DFT results

Within r²SCAN+rVV10, Ag6InBr12 (R-3) is found to have an elastic constant C$_{15}$ of 0.6 GPa.
Within r²SCAN+rVV10, orthorhombic SbF$_3$ (Pnma) is found to have an elastic constant C$_{11}$ of 25.4 GPa, an elastic constant C$_{12}$ of 12.1 GPa, an elastic constant C$_{13}$ of 12.4 GPa, an elastic constant C$_{22}$ of 51.1 GPa, an elastic constant C$_{23}$ of 21.3 GPa and an elastic constant C$_{33}$ of 47.3 GPa.
Within r²SCAN, monoclinic La$_2$Mg$_3$Ru$_2$ (C2/m) (remark: elastically unstable) is found to have an elastic constant C$_{11}$ of 61.4 GPa, an elastic constant C$_{12}$ of 48.9 GPa, an elastic constant C$_{13}$ of 33.4 GPa, an elastic constant C$_{22}$ of 89.2 GPa, an elastic constant C$_{23}$ of 45.7 GPa and an elastic constant C$_{33}$ of 71.7 GPa.
La3AlTe6 (Cmc21) was studied in r²SCAN+rVV10 and r²SCAN, where its elastic constant C$_{44}$ equals 13.3 GPa, its elastic constant C$_{55}$ equals 16.5 GPa and its elastic constant C$_{66}$ equals 17.8 GPa.
orthorhombic Ti$_6$VGa (Amm2) was studied in r²SCAN, where its elastic constant C$_{11}$ equals 167 GPa, its elastic constant C$_{12}$ equals 99.4 GPa, its elastic constant C$_{13}$ equals 69.0 GPa, its elastic constant C$_{22}$ equals 134 GPa, its elastic constant C$_{23}$ equals 98.3 GPa and its elastic constant C$_{33}$ equals 157 GPa.
triclinic LaFeN$_3$ (P$\bar{1}$) was studied in r²SCAN, where its elastic constant C$_{44}$ equals 45.1 GPa, its elastic constant C$_{55}$ equals 69.0 GPa, its elastic constant C$_{66}$ equals 27.8 GPa, its elastic constant C$_{14}$ equals -3.7 GPa, its elastic constant C$_{15}$ equals -47.6 GPa and its elastic constant C$_{16}$ equals -14.4 GPa.
monoclinic OsGe$_2$ (C2/m) was studied in r²SCAN, where its elastic constant C$_{44}$ equals 123 GPa, its elastic constant C$_{55}$ equals 130 GPa, its elastic constant C$_{66}$ equals 112 GPa, its elastic constant C$_{15}$ equals -0.4 GPa, its elastic constant C$_{25}$ equals 15.7 GPa and its elastic constant C$_{35}$ equals -4.3 GPa.
monoclinic C$_{12}$H$_8$Cl$_2$FeN$_4$ (P2$_1$/c) was studied in r²SCAN+rVV10, where its elastic constant C$_{11}$ equals 34.4 GPa, its elastic constant C$_{12}$ equals 7.4 GPa, its elastic constant C$_{13}$ equals 4.8 GPa, its elastic constant C$_{22}$ equals 48.9 GPa, its elastic constant C$_{23}$ equals 13.4 GPa and its elastic constant C$_{33}$ equals 25.0 GPa.
Within r²SCAN, BaLaGa (P4/nmm) is found to have an elastic constant C$_{11}$ of 45.8 GPa, an elastic constant C$_{12}$ of 3.1 GPa, an elastic constant C$_{13}$ of 21.3 GPa, an elastic constant C$_{33}$ of 52.2 GPa, an elastic constant C$_{44}$ of 11.0 GPa and an elastic constant C$_{66}$ of 14.8 GPa.
monoclinic Sr$_2$BiSbO$_6$ (P2$_1$/c) was studied in r²SCAN, where its elastic constant C$_{44}$ equals 64.7 GPa, its elastic constant C$_{55}$ equals 53.5 GPa, its elastic constant C$_{66}$ equals 72.0 GPa, its elastic constant C$_{15}$ equals -0.6 GPa, its elastic constant C$_{25}$ equals 11.1 GPa and its elastic constant C$_{35}$ equals -13.3 GPa.
Ti3SnO8 (P2) was studied in r²SCAN, where its elastic constant C$_{11}$ equals 321 GPa, its elastic constant C$_{12}$ equals 170 GPa, its elastic constant C$_{13}$ equals 175 GPa, its elastic constant C$_{22}$ equals 311 GPa, its elastic constant C$_{23}$ equals 136 GPa and its elastic constant C$_{33}$ equals 375 GPa.
Within r²SCAN+rVV10 and r²SCAN, orthorhombic K$_2$S$_5$ (P2$_1$2$_1$2$_1$) is found to have an elastic constant C$_{11}$ of 29.4 GPa, an elastic constant C$_{12}$ of 11.5 GPa, an elastic constant C$_{13}$ of 11.1 GPa, an elastic constant C$_{22}$ of 39.0 GPa, an elastic constant C$_{23}$ of 11.7 GPa and an elastic constant C$_{33}$ of 27.9 GPa.
Within r²SCAN, tetragonal Be$_2$SnGeAs$_4$ (I$\bar{4}$) is found to have an elastic constant C$_{11}$ of 122 GPa, an elastic constant C$_{12}$ of 48.1 GPa, an elastic constant C$_{13}$ of 46.0 GPa, an elastic constant C$_{33}$ of 124 GPa, an elastic constant C$_{44}$ of 62.3 GPa and an elastic constant C$_{66}$ of 64.4 GPa.
tetragonal TiAuZn$_6$ (P4/mmm) was studied in r²SCAN, where its elastic constant C$_{11}$ equals 192 GPa, its elastic constant C$_{12}$ equals 55.7 GPa, its elastic constant C$_{13}$ equals 96.4 GPa, its elastic constant C$_{33}$ equals 153 GPa, its elastic constant C$_{44}$ equals 66.1 GPa and its elastic constant C$_{66}$ equals 28.9 GPa.
Within r²SCAN, LaVN3 (P1) is found to have an elastic constant C$_{45}$ of -4.7 GPa, an elastic constant C$_{46}$ of 1.2 GPa and an elastic constant C$_{56}$ of -1.5 GPa.
Within r²SCAN+U, Co3Fe4(PO4)6 (P-1) is found to have an elastic constant C$_{44}$ of 56.7 GPa, an elastic constant C$_{55}$ of 58.2 GPa, an elastic constant C$_{66}$ of 55.5 GPa, an elastic constant C$_{14}$ of -10.5 GPa, an elastic constant C$_{15}$ of -10.1 GPa and an elastic constant C$_{16}$ of 0.6 GPa.
Within r²SCAN+rVV10, triclinic C$_9$H$_8$MnO$_8$ (P$\bar{1}$) is found to have an elastic constant C$_{44}$ of 29.8 GPa, an elastic constant C$_{55}$ of 8.8 GPa, an elastic constant C$_{66}$ of 13.4 GPa, an elastic constant C$_{14}$ of 4.6 GPa, an elastic constant C$_{15}$ of 0.3 GPa and an elastic constant C$_{16}$ of 0.5 GPa.
Within r²SCAN, monoclinic Ag$_2$SiF$_6$ (C2/m) is found to have an elastic constant C$_{11}$ of 33.8 GPa, an elastic constant C$_{12}$ of 19.4 GPa, an elastic constant C$_{13}$ of 18.3 GPa, an elastic constant C$_{22}$ of 42.5 GPa, an elastic constant C$_{23}$ of 24.2 GPa and an elastic constant C$_{33}$ of 47.3 GPa.
Within r²SCAN, Li2C2 (Immm) is found to have an elastic constant C$_{11}$ of 80.3 GPa, an elastic constant C$_{12}$ of 8.6 GPa, an elastic constant C$_{13}$ of 15.1 GPa, an elastic constant C$_{22}$ of 167 GPa, an elastic constant C$_{23}$ of 12.8 GPa and an elastic constant C$_{33}$ of 89.0 GPa.
Within r²SCAN, tetragonal MoRhPd$_2$ (P4mm) is found to have an elastic constant C$_{11}$ of 401 GPa, an elastic constant C$_{12}$ of 112 GPa, an elastic constant C$_{13}$ of 155 GPa, an elastic constant C$_{33}$ of 327 GPa, an elastic constant C$_{44}$ of 110 GPa and an elastic constant C$_{66}$ of 52.1 GPa.
tetragonal SrFeCoSi$_2$ (I$\bar{4}$m2) was studied in r²SCAN, where its elastic constant C$_{11}$ equals 189 GPa, its elastic constant C$_{12}$ equals 18.6 GPa, its elastic constant C$_{13}$ equals 36.4 GPa, its elastic constant C$_{33}$ equals 74.9 GPa, its elastic constant C$_{44}$ equals 71.5 GPa and its elastic constant C$_{66}$ equals 66.4 GPa.
orthorhombic Mg$_2$InPN$_4$ (Pmn2$_1$) was studied in r²SCAN, where its elastic constant C$_{44}$ equals 78.2 GPa, its elastic constant C$_{55}$ equals 81.4 GPa and its elastic constant C$_{66}$ equals 74.3 GPa.
monoclinic Cu$_2$Zn$_7$Ga$_2$ (C2/m) was studied in r²SCAN (remark: elastically unstable), where its elastic constant C$_{11}$ equals 138 GPa, its elastic constant C$_{12}$ equals 61.8 GPa, its elastic constant C$_{13}$ equals 87.8 GPa, its elastic constant C$_{22}$ equals 119 GPa, its elastic constant C$_{23}$ equals 81.1 GPa and its elastic constant C$_{33}$ equals 125 GPa.
GdCuO3 (R-3c) was studied in r²SCAN, where its elastic constant C$_{11}$ equals 299 GPa, its elastic constant C$_{12}$ equals 165 GPa, its elastic constant C$_{13}$ equals 136 GPa, its elastic constant C$_{33}$ equals 233 GPa, its elastic constant C$_{44}$ equals 101 GPa and its elastic constant C$_{14}$ equals -16.9 GPa.
monoclinic Y$_2$PdGa$_2$ (C2/m) was studied in r²SCAN, where its elastic constant C$_{11}$ equals 129 GPa, its elastic constant C$_{12}$ equals 66.0 GPa, its elastic constant C$_{13}$ equals 59.5 GPa, its elastic constant C$_{22}$ equals 137 GPa, its elastic constant C$_{23}$ equals 69.0 GPa and its elastic constant C$_{33}$ equals 126 GPa.
MgSc2HfS6 (R3) was studied in r²SCAN, where its elastic constant C$_{11}$ equals 132 GPa, its elastic constant C$_{12}$ equals 63.4 GPa, its elastic constant C$_{13}$ equals 58.1 GPa, its elastic constant C$_{33}$ equals 135 GPa, its elastic constant C$_{44}$ equals 41.3 GPa and its elastic constant C$_{14}$ equals -1.9 GPa.
Within r²SCAN+rVV10, monoclinic XeNO$_3$F (P2$_1$/c) is found to have an elastic constant C$_{46}$ of -0.3 GPa.
Within r²SCAN+rVV10, C5H8CuO5 (P21/c) is found to have an elastic constant C$_{44}$ of 30.2 GPa, an elastic constant C$_{55}$ of 11.3 GPa, an elastic constant C$_{66}$ of 7.4 GPa, an elastic constant C$_{15}$ of 2.2 GPa, an elastic constant C$_{25}$ of -0.8 GPa and an elastic constant C$_{35}$ of -9.5 GPa.
Within r²SCAN+rVV10, triclinic C$_{14}$H$_{10}$N$_4$O$_6$Zn (P$\bar{1}$) is found to have an elastic constant C$_{24}$ of 0.3 GPa, an elastic constant C$_{25}$ of -0.3 GPa, an elastic constant C$_{26}$ of -2.8 GPa, an elastic constant C$_{34}$ of -1.1 GPa, an elastic constant C$_{35}$ of -12.4 GPa and an elastic constant C$_{36}$ of -1.2 GPa.
BaCa4Cu2N4 (P4/ncc) was studied in r²SCAN, where its elastic constant C$_{11}$ equals 108 GPa, its elastic constant C$_{12}$ equals 48.2 GPa, its elastic constant C$_{13}$ equals 41.6 GPa, its elastic constant C$_{33}$ equals 161 GPa, its elastic constant C$_{44}$ equals 25.7 GPa and its elastic constant C$_{66}$ equals 38.8 GPa.
Within r²SCAN+rVV10 and r²SCAN, orthorhombic C$_2$H$_2$O$_4$Pb (P2$_1$2$_1$2$_1$) is found to have an elastic constant C$_{44}$ of 14.5 GPa, an elastic constant C$_{55}$ of 14.7 GPa and an elastic constant C$_{66}$ of 17.8 GPa.
Within r²SCAN, orthorhombic Sr$_2$BiMnS$_5$ (Cmc2$_1$) is found to have an elastic constant C$_{11}$ of 98.6 GPa, an elastic constant C$_{12}$ of 33.6 GPa, an elastic constant C$_{13}$ of 36.2 GPa, an elastic constant C$_{22}$ of 63.0 GPa, an elastic constant C$_{23}$ of 33.3 GPa and an elastic constant C$_{33}$ of 65.6 GPa.